First-principles data

As4S3O in P1 (+3% biaxial strain in the (001) plane) was studied in PET-OMAD-S+D3(BJ) (machine-learned potential), where its frequency of the lowest Γ-point optical mode (negative values denote imaginary frequencies) equals 44.55 cm-1. In2Ge2O7 in P43212 was studied in r²SCAN (remark: without LO-TO splitting), where its highest-frequency Γ mode without LO–TO splitting equals 913 cm-1. Within HSE06, antisite Si on the Zn sublattice in ZnBa2Si2O7 in C2/c (remark: further charges may be stable) is found to have a (+2/0) level relative to the valence band maximum of 4.67 eV and a (+2/0) level's depth below the conduction band minimum of 1.24 eV. Within r²SCAN+rVV10 shifted to the HSE06 gap, C6H7ClN2O3 in P2_1/c is found to have a long-wavelength refractive index of 1.79, an optical permittivity ε_opt of 3.19, an optical constant n at 589 nm of 1.84, a long-wavelength Δn of 0.399, a birefringence value (Δn) at λ = 589 nm of 0.449 and an Abbe no. of 17. Within r²SCAN+U, CrMgAc2O6 in P2_1/c is found to have an absolute difference between majority- and minority-spin VBM energies of 0.66 eV and a spin splitting between the conduction band edges of 1.47 eV. Within HSE06+SOC, p-type carriers in tausonite (TiSrO3) is found to have a maximum S²σ/τ at 300 K of 32 ×10¹⁰ W/(m K² s), a maximum S²σ/τ at 600 K of 68 ×10¹⁰ W/(m K² s) and a maximum S²σ/τ at 900 K of 94 ×10¹⁰ W/(m K² s). Within r²SCAN, TbCuPb in P63mc is found to have an imaginary part of the interband dielectric function at 3 eV of 13 and an imaginary part of the interband dielectric function at 5 eV of 9.6. Within r²SCAN, Ag3Pd2Ca in P6/mmm is found to have an energy width ΔE of the hyperbolic window of 0.00 eV and a ⟨ε_2^inter⟩ (800–2500 nm) of 26. Within PBEsol+DMFT at 600 K with a fixed double counting, paramagnetic, monoclinic Cr5Te8 in C2/m is found to have an energy gap from paramagnetic DMFT of 0.0 eV, a largest DMFT instantaneous local moment m_inst along the spin quantisation axis of 3.71 Bohr magnetons and a largest dynamically screened local magnetic moment along a single axis in the paramagnetic phase (DMFT) of 3.50 Bohr magnetons. Within r²SCAN+U, CrMn4F10 in R-3m is found to have a heat of formation of -2.84 eV per atom. NpAg2BaBr8 in P-1 was studied in r²SCAN+U, where its energy above the hull (EAH) equals 39 meV per atom and its theoretical density equals 4.83 g/cm3. Within HSE06, Pt3Ni2In in P4/mmm (remark: doubtful) is found to have a compression modulus of 184 GPa. Within r²SCAN with HSE06 band edges, a substitutional Co impurity at the Nd site in alpha-NdB3O6 (remark: further charges may be stable) is found to have an E_ZPL (hole capture, initial charge -2) of 5.44 eV, a d_FC (hole capture, initial charge state -2) of 0.89 eV, an average phonon energy for hole capture in charge state -2 of 96 meV, a classical nonradiative hole-trapping barrier (defect charge -2 before capture) of 5.78 eV, a vertical emission energy for radiative hole capture by the -2 state of 4.54 eV and an emission FWHM at 300 K for hole capture in charge state -2 of 0.71 eV. Within HSE06, Ca4O9P2 in P2_1 is found to have a calculated energy gap of 6.19 eV. Al2Ga2Mn3 in C2/m was studied in r²SCAN, where its Al quadrupolar coupling magnitude equals 2.20 MHz and its maximum aluminum nuclear quadrupole resonance (NQR) frequency equals 0.656 MHz. ordered Sn0.5Ge0.5Se in Pmc2_1 was studied in r²SCAN+rVV10 and r²SCAN, where its electron–LO-phonon coupling constant α_e equals 0.471, its e⁻ polaron binding energy equals 9.9 meV, its polaron mass for electrons equals 0.31 m_e and its average ħω_LO equals 21 meV.